Calculated properties

Crystal & Space group & System & Method & Computed band gap E$_g$ [eV] \\
\hline
Sc$_2$ZnAl intermetallic & P4/mmm, No. 123 & (110) biaxial strain, ε$_∥$ = +3%, ε$_⊥$ = 0 & hybrid DFT (HSE06) & 0.00 \\